1. glassy zirconium tantalum hafnium silicon oxide (Zr0.43Ta0.37Hf0.13Si0.07O2.185): r²SCAN+rVV10 (remark: a learned potential made the glass) vibrational specific heat (harmonic, T = 500 K) 0.419 J g⁻¹ K⁻¹, vibrational specific heat (harmonic, T = 600 K) 0.435 J g⁻¹ K⁻¹
2. Sc4Ir3Pd [P4/mmm]: r²SCAN interband ε_2 at 0.5 eV 80, interband ε_2 at 0.75 eV 49, interband ε_2 at 1 eV 43, interband ε_2 at 1.25 eV 29, interband ε_2 at 1.5 eV 21, interband ε_2 at 2 eV 12
3. tetragonal BaMgSi [P4/nmm, no. 129], p-type carriers: HSE06 + SOC 300 K Seebeck coefficient when doped to 1e+18 carriers per cubic centimeter 14 μV K⁻¹, 300 K Seebeck coefficient when doped to 1e+19 carriers per cubic centimeter 14 μV K⁻¹, 300 K Seebeck coefficient when doped to 1e+20 carriers per cubic centimeter 18 μV K⁻¹, 300 K Seebeck coefficient when doped to 1e+21 carriers per cubic centimeter 24 μV K⁻¹
4. tetragonal As3BaPd4 [P4/mmm, no. 123]: r²SCAN density of states at the Fermi level 0.53 per eV per atom
5. amorphous HfO2, Yb on Hf's site, mean over sites: HSE (remark: this method missed its lab check; a learned potential made the glass; often inside a band) E_vert(-1→-2) referenced to the valence band maximum 5.84 eV, unrelaxed charge transition level, energy below E_CBM, -1 → -2 in the -1 geometry -0.22 eV
6. tetragonal ordered Mg0.5Zn0.5Se [P-4m2, no. 115], point defect Al_Zn, at the defect's most favorable μ limit: r²SCAN+rVV10 with HSE06 band edges (remark: further charges may be stable) formation energy for E_F in the middle of the band gap -0.41 eV
7. monoclinic BrIP2Pb4 [P2/m, no. 10]: GGA-PBEsol frequency of the lowest Γ-point optical mode (negative values denote imaginary frequencies) 34.94 cm-1
8. rhombohedral C2TiV [R-3m, no. 166]: r²SCAN average volume per atom 9.5 A^3/atom
9. CaYAg6 [C2/m]: r²SCAN formation energy from the elements -0.19 eV atom⁻¹
10. monoclinic Cs2HgI4 [P21/m, no. 11]: r²SCAN+rVV10 single-crystal elastic constant C44 4.7 GPa, single-crystal elastic constant C55 6.0 GPa, single-crystal elastic constant C66 1.5 GPa, single-crystal elastic constant C15 -4.7 GPa, single-crystal elastic constant C25 0.9 GPa, single-crystal elastic constant C35 3.1 GPa
11. trigonal AgF6KZr [P312, no. 149]: r²SCAN energy above hull (E_hull) 58 meV atom⁻¹, cohesive energy 4.82 eV atom⁻¹, density 3.53 g/cc
12. monoclinic CHKN4O [P21/c, no. 14]: r²SCAN+rVV10 H quadrupolar coupling constant C_Q (absolute value) 0.146 MHz, highest H NQR frequency 0.119 MHz
13. orthorhombic Ba2BiMgSb [Cmc21, no. 36]: HSE06 + SOC Seebeck coefficient at zero doping and 600 K with 1/τ(E) ∝ DOS(E) -192 μV K⁻¹, Seebeck coefficient at zero doping and 900 K with 1/τ(E) ∝ DOS(E) -184 μV K⁻¹
14. orthorhombic MoNi3O10Te2 [P212121, no. 19]: r²SCAN+U single-crystal elastic constant C11 144 GPa, single-crystal elastic constant C12 32.1 GPa, single-crystal elastic constant C13 32.5 GPa, single-crystal elastic constant C22 98.2 GPa, single-crystal elastic constant C23 26.5 GPa, single-crystal elastic constant C33 78.0 GPa
15. cubic NiSbY [F-43m, no. 216], (001) in-plane biaxial strain of -3.6%: GW (G0W0@PBE) theoretical VBM–CBM gap 0.79 eV
16. orthorhombic Ca2InMg [Cmcm, no. 63]: r²SCAN density of states at the Fermi level 0.55 per eV per atom